Calculated properties

Q: What does DFT (r2SCAN) give for Pd7In3 (No. 12)?
A: The free-carrier plasma energy without interband screening is 4.50 eV, the lowest of the three principal unscreened plasma energies is 3.77 eV, the negative of the ratio of the real to the imaginary part of the permittivity at 633 nm is 0.52, the solar-weighted absorptance of an optically thick sample is 35 %, the light transmittance τ_v of a 10 nm layer is 25 % and the width of the hyperbolic region is 0.00 eV.

Q: What does r2SCAN+rVV10 give for MgZn4Te5 (No. 156) (at 300 K)?
A: The a-axis phonon thermal conductivity κ_ph is 12 W m-1 K-1, the κ_L along b is 12 W m-1 K-1 and the c-axis phonon thermal conductivity k_ph is 7.6 W m-1 K-1.

Task: estimate the r2SCAN+rVV10 result for Pd13Sn2 (No. 2).
Answer: G-modulus 51 GPa and Young's modulus E 140 GPa

Task: estimate the r2SCAN with HSE06 band edges result for a Mo atom occupying a Ta lattice site in orthorhombic tantalum(V) nitride (site 8f at 0 0.13 0.56).
Answer: unpaired-spin count for q = +1 0.00, unpaired-spin count for q = 0 1 and unpaired-spin count for q = -1 2

Q: What does DFT (PBEsol) give for the (100) SiSn surface (No. 58) (12.0 Å film, hydrogen-capped)?
A: The surface electron affinity (EA) is 3.7 eV.

Task: estimate the r2SCAN+U result for NaVSi2O6 pyroxene (at 300 K).
Answer: cubic anharmonic force as a percentage of the harmonic force at classical thermal displacements 14, Γ_4ph as a percentage of Γ_total for heat-carrying phonons 9 and 100 × κ_C/(κ_P + κ_C) 7

Q: What does DFT (r2SCAN) give for La5Fe3In2 (I213)?
A: The mean atoms-in-molecules (AIM) basin volume for La is 27.1 Å³, the mean atoms-in-molecules (AIM) basin volume for Fe is 24.1 Å³ and the mean atoms-in-molecules (AIM) basin volume for In is 30.3 Å³.

Task: estimate the rVV10 result for C12H10I2CdN2O4 (No. 2).
Answer: calculated smallest valence-to-conduction band gap at the same k-point 1.391 eV

Task: estimate the DFT (r2SCAN) result for Ag2InAl (No. 123).
Answer: V_zz at the Al nucleus -0.57 ×10²¹ V/m², EFG asymmetry (Al) 0.00, magnitude of e²qQ/h at the Al site 2.02 MHz and highest NQR transition frequency for Al 0.605 MHz

Q: What does hybrid DFT (HSE06) give for Al(H2PO2)3 (No. 15)?
A: The calculated minimum direct band gap is 7.54 eV and the calculated energy gap including spin-orbit interaction is 7.39 eV.

Task: estimate the hybrid DFT (HSE06) result for Co2AlSi2 (No. 164) (+2% biaxial strain in the (0001) plane).
Answer: lowest zone-center optical phonon frequency (negative if imaginary) 208.4 cm⁻¹

Task: estimate the r2SCAN+rVV10 result for rhenium dioxide trifluoride (No. 14).
Answer: root-mean-square displacement of rhenium atoms along a at 298 K 0.121 Å, rms vibrational amplitude of Re in the b direction at 298 K 0.104 Å, u_rms,∥c(Re, 298 K) 0.114 Å, root-mean-square displacement of oxygen atoms along a at 298 K 0.162 Å, rms vibrational amplitude of O in the b direction at 298 K 0.130 Å and u_rms,∥c(O, 298 K) 0.146 Å

Q: What does PET-OMAD-S (machine-learned potential) give for LaCuP (No. 194)?
A: The formation enthalpy is -1.0 eV atom⁻¹.

Task: estimate the r2SCAN with HSE06 band edges result for amorphous HfO2 with a crystalline AuW metal gate, with 2 O/nm² at the interface (remark: a learned potential made the glass; doubtful).
Answer: p-SBH 3.297 eV

Task: estimate the DFT (PBEsol) result for Sr2PtI (No. 11).
Answer: cell length a 6.254 Å, length of lattice vector b 4.473 Å, c lattice constant 9.185 Å, mass density 6.534 g/cm^3, nearest-neighbor distance averaged over all atoms 3.112 Å and angle β between the conventional lattice vectors a and c 100.4 degrees

Task: estimate the DFT (r2SCAN) result for K2CaV2O7 (No. 2).
Answer: strongest IR peak position 769 cm⁻¹, highest infrared intensity among the vibrational modes 1889 km/mol, infrared intensity sum 7949 km/mol and highest infrared-active longitudinal optical mode frequency 983 cm⁻¹

Task: estimate the DFT (r2SCAN) result for Sc2BiO (P4/nmm).
Answer: formation enthalpy -2.0 eV atom⁻¹

Task: estimate the r2SCAN+rVV10 result for YAgBi2 (No. 129).
Answer: L* value 78, color coordinate a* 2, CIELAB b* -2 and CIELAB chroma C* 2

Task: estimate the r2SCAN+rVV10 result for CsSbBr4 (No. 14).
Answer: V/N 37 Å3/atom

Task: estimate the DFT (r2SCAN) result for Ni5Si3 (No. 15).
Answer: root mean square Fermi velocity 3.36 10⁵ m/s, intraband plasma frequency for a-axis polarisation 3.63 eV, plasma frequency along the b axis 3.60 eV and plasma frequency ω_p along c 3.54 eV

Task: estimate the HSE06+D3 result for Hf2ZrSn2Se10 (P-3m1) (+2% biaxial strain in the (0001) plane, other dimensions held).
Answer: nearest-neighbor distance averaged over all atoms 2.698 Å, shortest Hf–neighbor distance in the first coordination shell 2.685 Å and first-shell Hf bond distance (max.) 2.686 Å

Task: estimate the PET-OMAD-S (machine-learned potential) result for SnSi3 (No. 187).
Answer: arithmetic mean of the Voigt and Reuss shear moduli 35.63 GPa, VRH-averaged elastic modulus E 91.45 GPa, c11 120.7 GPa, c12 51.12 GPa, c13 35.32 GPa and c33 148.6 GPa

Task: estimate the r2SCAN+SOC result for AuSn4P2 (C2/m).
Answer: DOS near E_F (about ±0.2 eV) 0.292 states/eV per atom

Q: What does r2SCAN+rVV10 give for SiSO4 (No. 4)?
A: The V/N is 16 Å3/atom.

Q: What does DFT (r2SCAN) give for YZrAu (No. 11)?
A: The μ_0M_s is 0.056 T and the Fermi-level spin polarization is 6 %.

Task: estimate the DFT (r2SCAN) result for cerium thioborate (No. 33).
Answer: absolute difference between majority- and minority-spin VBM energies 1.07 eV and opposite-spin CBM relative to the overall CBM 0.62 eV

Q: What does DFT (r2SCAN) give for Pt5InSb (No. 123)?
A: The L* value is 86, the color coordinate a* is -3, the CIELAB b* is 4 and the CIELAB chroma C* is 4.

Task: estimate the hybrid DFT (HSE06) result for Lu5YO9 (No. 157) (on the lattice of La5YO9).
Answer: nearest-neighbor distance averaged over all atoms 2.190 Å and average distance from the Lu site to the atoms in its nearest-neighbour shell 2.384 Å

Task: estimate the DFT (r2SCAN) result for Ni5CuSb2 (No. 139).
Answer: shortest Ni–Cu distance 2.62 Å, closest Ni–Ni contact distance 2.62 Å and shortest Ni–Sb distance 2.62 Å

Task: estimate the DFT (r2SCAN) result for the (001) Ba2LaTaO6 surface (No. 14) (2 O termination above LaTa and, on the other side, O termination above 2 Ba).
Answer: surface energy averaged over both terminations 0.93 J/m2, offset of occupied surface levels above the VB edge 0.52 eV and azimuthally averaged mean surface stress (tensile > 0) 1.4 N/m

Task: estimate the DFT (r2SCAN) result for Zr3NiPt2Zn3 (No. 189).
Answer: DOS at the Fermi level (SOC included) 0.57 per eV per atom and atomisation energy per atom including spin-orbit effects 4.76 eV atom⁻¹

Task: estimate the DFT (r2SCAN) result for Ag7Au5 (No. 25).
Answer: calculated energy gap including spin-orbit interaction 0.00 eV